Compound  Space group  Case  Theory  Lattice contribution to the thermal conductivity [W/m-K]  Isotopically pure κ$_{ph}$ [W/m-K]  κ$_{L}$ at 100 nm grain size [W/m-K]  Phononic thermal diffusivity [mm²/s]  ρc_v [MJ/(m³ K)]  Anharmonic linewidth/frequency (heat-capacity-weighted, %)
In$_{2}$BiSbO$_{8}$  Cmmm, no. 65  T = 600 K  DFT-r2SCAN  8.4  8.4  6.0  2.8  3.00  2.6